r2SCAN run on V3PN (space group Cmcm) finished: conventional cell volume = 219.6 Å³, number of formula units Z = 4
PBEsol run on Ca3Y2Hf7In2Te5 (space group I4/mmm) finished: conventional cell volume = 1918 Å³, number of atoms in the cell = 76
r2SCAN run on Mn-Au compound Mn5Au (space group P-62m) (remark: doubtful) finished: conventional cell volume (6 atoms) = 93.34 Å³
r2SCAN run on cesium sodium tungsten oxide Cs3NaW2O8 (space group Pmn21) finished: conventional cell volume = 588.3 Å³, number of atoms in the cell = 28
BLYP run on Mn-Ni compound MnNi (space group P4/mmm) finished: conventional cell volume (2 atoms) = 24.48 Å³
r2SCAN run on Ni8Zn36Ga5 (space group P-43m) finished: conventional cell volume (Z = 1) = 664.4 Å³, volume per atom = 13.56 Å³
r2SCAN run on Au-Zn-Al compound Au12Zn3Al (space group P4/mmm) finished: conventional cell volume (16 atoms) = 267.2 Å³, volume per atom = 16.70 Å³
PBEsol run on Sr2Cu6P5 (space group I4/mmm) finished: conventional cell volume (26 atoms) = 398.6 Å³
PET-OMAD-S (machine-learned potential) run on mercury lead tin telluride HgPbSn2Te4 (space group P2/m) finished: conventional cell volume = 244.6 Å³, number of atoms in the cell = 8
MACE-MPA-0 (machine-learned potential) run on zirconium vanadium telluride ZrV2Te4 (space group Cm) finished: conventional cell volume = 354.9 Å³, number of formula units Z = 2
EAM (force field) run on W-Pd compound WPd7 (space group I4/mmm) finished: conventional cell volume = 243.6 Å³, number of formula units Z = 2, volume per atom = 15.22 Å³
MS0 run on Pb2Cd2SeTe3 (space group Pm) finished: conventional cell volume = 275.6 Å³, number of formula units Z = 1
PET-OMAD-S (machine-learned potential) run on lead hafnium oxide (space group R3m) finished: conventional cell volume (hexagonal axes, 15 atoms) = 211.9 Å³, volume per atom = 14.13 Å³
PBE run on plumbous oxide (space group Cmcm) finished: conventional cell volume = 172.9 Å³, number of formula units Z = 4
HSE06 run on scandium sesquiselenide (space group C2/m) finished: conventional cell volume (Z = 4) = 486.0 Å³
r2SCAN+rVV10 run on potassium titanium tin oxide K2Ti2Sn2O7 (space group P-3m1) finished: conventional cell volume (13 atoms) = 231.1 Å³
PBEsol run on Ag-Au-Cu-Sn compound AgAu4CuSn6 (space group R3) finished: conventional cell volume (hexagonal axes, 36 atoms) = 786.3 Å³
HSE06+D3 run on antimony sesquioxide (space group Pnma) finished: conventional cell volume = 332.2 Å³, number of formula units Z = 4
r2SCAN run on Cu-Zn compound CuZn5 (space group Cmmm) finished: conventional cell volume (12 atoms) = 162.7 Å³
r2SCAN run on cesium niobium telluride CsNb3Te6 (space group P-1) finished: conventional cell volume (20 atoms) = 719.6 Å³
r2SCAN+SOC run on vanadium gallium silicide V2GaSi (space group P63/mmc) finished: conventional cell volume = 119.8 Å³, number of atoms in the cell = 8
r2SCAN+rVV10 run on platinum iridium telluride Pt2IrTe6 (space group P-31m) finished: conventional cell volume = 222.2 Å³, number of atoms in the cell = 9
rVV10 run on Co-Sn-Bi compound CoSnBi (space group R-3m) finished: conventional cell volume (hexagonal axes, Z = 6) = 414.6 Å³, volume per atom = 23.03 Å³
PBEsol run on BeCd2Se2Te (space group P3m1) finished: conventional cell volume = 156.9 Å³, number of atoms in the cell = 6
HSE12 run on Os-Al compound OsAl2 (space group Pnma) finished: conventional cell volume (Z = 4) = 165.5 Å³
MS-PBEl run on BaMgAl3 (space group I-4m2) finished: conventional cell volume = 253.7 Å³, number of formula units Z = 2
PBEsol run on beryllium cadmium mercury telluride BeCdHg2Te4 (space group P-42m) finished: conventional cell volume = 246.5 Å³, number of formula units Z = 1
r2SCAN run on RbKAgAs (space group P21/m) finished: conventional cell volume (Z = 2) = 250.9 Å³
PBEsol run on Al-Nb-W compound AlNb2W5 (space group Pm) finished: conventional cell volume = 127.9 Å³, number of formula units Z = 1
PET-OMAD-S (machine-learned potential) run on In7P5As2 (space group R3m) finished: conventional cell volume (hexagonal axes) = 1100 Å³, number of formula units Z = 3
r2SCAN run on Yb-Pt-In-Ga compound YbPtInGa (space group Cmc21) finished: conventional cell volume (16 atoms) = 325.1 Å³
r2SCAN run on cobalt mononitride (space group P-6m2) finished: conventional cell volume (2 atoms) = 15.81 Å³